Computed values

MACE-MPA-0 (machine-learned potential) run on FePt3Co12 (P4/mmm) (remark: without LO-TO splitting) finished: highest-frequency Γ mode without LO–TO splitting = 213 cm-1
r²SCAN+D3(BJ) run on NaNCO (Cmcm, #63) (remark: without LO-TO splitting) finished: highest-frequency Γ mode without LO–TO splitting = 2206 cm-1
PET-OMat-S (machine-learned potential) run on rutile VO2 (P42/mnm), at 2.5 GPa (remark: doubtful: it relaxed to a cell whose proportions differ from the given one's by over 8%; without LO-TO splitting) finished: highest-frequency Γ mode without LO–TO splitting = 780 cm-1 [lab value: VO2 (low-temperature phase, P21/c) at ambient pressure: highest zone-centre phonon = 710 cm⁻¹ (infrared-active, E perpendicular to a_m, infrared spectroscopy)]
r²SCAN+rVV10 run on Zr2HfNbSe8 (C2/m, #12), (100) plane strained biaxially by +1% (remark: without LO-TO splitting) finished: highest-frequency Γ mode without LO–TO splitting = 260 cm-1